Calculated properties

compound & space group & system & theory & remark & energy of the lowest plasmon for the best-conducting or the mean polarisation [eV] \\
\hline
titanium nitride Ti$_6$N & P-31m & - & r²SCAN, for the best-conducting or the mean polarisation & above a zero of ε1 at 0.21 eV that is too damped to count & 16.61 \\
Sr$_4$NiZn$_3$ intermetallic & Pm & wavelength: 555, thickness: 200 & r²SCAN, for the best-conducting or the mean polarisation & - & 5.49 \\
lithium copper sulfide Li$_2$Cu$_5$S$_5$ & R3m & - & r²SCAN, for the best-conducting or the mean polarisation & - & 1.99 \\